Computed values

K3RbGe2I8 (Amm2) by HSE06 => mean distance from K to its 9 nearest neighbours 3.955 Å